| Compound | Symmetry | Case | Functional | Remark | Lowest stable charge [e] |
|---|---|---|---|---|---|
| α-aluminium oxide | R-3c, rhombohedral | C incorporated on the Al sublattice neighboring a missing O atom | HSE06 | C_Al–v_O(-4) can rearrange into a lower defect; C_Al–v_O(-4) may not be converged; C_Al–v_O can rearrange into a lower defect; the host may rearrange around C_Al–v_O(-4); shallow levels aren't counted | -4 |